h⁺ in MgO at −0.1% and +1% strain was studied in PBEsol+U, where its self-trapping energy equals 0.285 eV and its hopping barrier equals 0.394 eV.